| compound | space group | system | theory | remark | result |
|---|---|---|---|---|---|
| MgFeV4O12 | C2/c, No. 15 | temperature: 300 | r²SCAN+U | - | r2SCAN+U BTE 4ph share of heat-carrying phonon scattering at T = 300 K 36.0 %; phonon mean free path at 50% cumulative lattice thermal conductivity at 300 K (BTE, r2SCAN+U) 4.8 nm |
| BaNb3O7N | Cm, No. 8 | - | r²SCAN shifted to the HSE06 gap | - | refractive index at 589 nm for light polarized at 14° to a 2.22; 589 nm refractive index for polarization 15° off the c-axis 2.39; b-axis refractive index at 589 nm 2.47 |
| Zr2Ir5Ga | Pbam | - | r²SCAN | - | average interband ε₂ between 800 and 2500 nm 35 |
| Sc2ZnAl3 | P63/mmc, No. 194 | copper-for-zinc substitution (CuZn), 1/6 substitution | SG4 | - | mean density of states in a window of roughly ±0.4 eV centred on E_F 0.707 states/eV per atom |
| Zr2Cu2Si3 | P4/nmm | (105) surface | r²SCAN | - | E_surf 1.92 J/m2 |
| Fm-3m Cu(100) on P212121 ZnO2H2(101) | - | - | r²SCAN+rVV10 | this method failed a lab check: work of separation | separation work 0.798 J/m2 |
| CdCrSi4O10 | P4/ncc, No. 130 | cell parameters taken from MgCrSi4O10 | HISS | - | largest atomic spin magnetic moment 3.231 μB |
| Hg5O4Br2 | Ibam | - | r²SCAN | - | modulus of rigidity 14.2 GPa; E 39.2 GPa; Poisson's ratio ν 0.38; ρ 9.26 g cm⁻³; B 51.9 GPa; universal anisotropic index 1.0 |
| Mg3Al14O24 | Cm, No. 8 | scandium-for-magnesium substitution (ScMg), 2a (0.17, 0, 0.42), allowed μ_i giving the lowest defect ΔH_f | r²SCAN with HSE06 band edges | further charges may be stable | defect formation energy at the valence band maximum (q = +1) -3.54 eV |
| Fe3GaSi2 | P6/mmm, No. 191 | -1.6% (0001) biaxial strain | PBEsol+DMFT | - | long-time d-shell moment in the paramagnet (maximum over sites) 1.036 μB; largest instantaneous d-shell moment m_inst 1.913 μB; quasiparticle mass enhancement 2.681 |
| NaCaAlSi2O7 | Cmm2 | - | r²SCAN | - | a-axis electron effective mass 0.45 m_e; effective mass of electrons along the crystallographic b axis 0.46 m_e; electron effective mass along the c axis 0.55 m_e |
| Rb2KPuO5 | Immm, No. 71 | - | r²SCAN | - | m_e* 5.50 m_e |
| La3Rh8In | R3m, No. 160 | - | r²SCAN | - | width of the hyperbolic frequency range 0.00 eV; average interband ε₂ between 800 and 2500 nm 52 |
| GdYIr3Ga | R3m, No. 160 | - | GGA-PBEsol | - | stiffness matrix element C13 122.6 GPa; stiffness matrix element C33 282.4 GPa; stiffness matrix element C44 42.63 GPa; largest atomic spin magnetic moment 6.973 μB; ν_VRH 0.332; longitudinal wave speed c_L in a polycrystal 4.358 km/s |
| CdInAsS | R3m, No. 160 | - | HSE | - | computed electronic band gap 0.87 eV |
| BiSiSe3 | R-3, No. 148 | hole transport | HSE06 with spin–orbit coupling | - | thermopower S with 1e+18 carriers/cm³ at 600 K 504 uV/K; thermopower S with 1e+19 carriers/cm³ at 600 K 310 uV/K; thermopower S with 1e+20 carriers/cm³ at 600 K 144 uV/K; thermopower S with 1e+21 carriers/cm³ at 600 K 54 uV/K |
| Gd3GaO6 | Cmc21, No. 36 | - | r²SCAN and HSE06 | signs depend on the cell's orientation | piezoelectric constant d15 6.0 pC/N; piezoelectric constant d24 3.0 pC/N; piezoelectric constant d31 -0.3 pC/N; piezoelectric constant d32 -1.3 pC/N; piezoelectric constant d33 1.2 pC/N |
| Na4LiCe3Se8 | R-3m | - | r²SCAN+rVV10 | - | single-axis rms displacement u_rms (Na, 0 K) 0.074 Å; single-axis rms displacement u_rms (Li, 0 K) 0.127 Å; single-axis rms displacement u_rms (Ce, 0 K) 0.037 Å; single-axis rms displacement u_rms (Se, 0 K) 0.047 Å |
| SrSc3(BO3)4 | R32, No. 155 | - | r²SCAN | - | mean phonon frequency ⟨ω⟩ for Sr atoms 119 cm⁻¹; mean phonon frequency ⟨ω⟩ for Sc atoms 239 cm⁻¹; mean phonon frequency ⟨ω⟩ for B atoms 851 cm⁻¹; mean phonon frequency ⟨ω⟩ for O atoms 466 cm⁻¹ |
| VFeP | P63/mmc, No. 194 | - | HSE | without LO-TO splitting | top zone-centre optical mode 409 cm⁻¹ |
| Y2NiRh4P3 | P-4m2, No. 115 | - | r²SCAN | - | average partial charge on yttrium by Bader partitioning 1.80 e; average partial charge on nickel by Bader partitioning -0.01 e; average partial charge on rhodium by Bader partitioning -0.54 e; average partial charge on phosphorus by Bader partitioning -0.48 e |
| TaVGe | Imma | - | r²SCAN+SOC | - | formation energy per atom -0.28 eV atom⁻¹ |
| Mg2Ga2S2Se3 | - | chlorine-for-sulfur substitution (ClS) in a sheet, x_Cl = 12.5% | HSE | doubtful | total magnetic moment per cell 0.045 μB; largest atomic spin magnetic moment 0.021 μB |
| K2MnGeF6 | R-3, No. 148 | -2% (0001) biaxial strain | PBEsol+U+SOC | - | magnetization M 0.50 Bohr magnetons per atom |